Calculated properties

- Lu-Mn-Al compound LuMn4Al8 (I4/mmm): DFT (r2SCAN) zz component of the Lu electric-field-gradient tensor in its principal axis system 4.17 ×10²¹ V/m², lutetium electric field gradient (EFG) asymmetry parameter 0.00, magnitude of the Lu quadrupole coupling constant 352 MHz, highest NQR transition frequency for Lu 75.4 MHz, zz component of the Mn electric-field-gradient tensor in its principal axis system -3.18 ×10²¹ V/m², manganese electric field gradient (EFG) asymmetry parameter 0.29
- empressite (AgTe): r2SCAN0 enthalpy of formation -0.16 eV atom⁻¹
- Rh-Pt-Ga compound Rh5Pt4Ga4 (I4/m): DFT (r2SCAN) zz component of the Ga electric-field-gradient tensor in its principal axis system 5.36 ×10²¹ V/m², gallium electric field gradient (EFG) asymmetry parameter 0.17, magnitude of the Ga quadrupole coupling constant 22.1 MHz, highest NQR transition frequency for Ga 11.1 MHz
- CsTlZn2Sb2 (P-3m1): DFT-LDA (remark: doubtful: it includes the strain energy of another functional's geometry) enthalpy of formation -0.17 eV atom⁻¹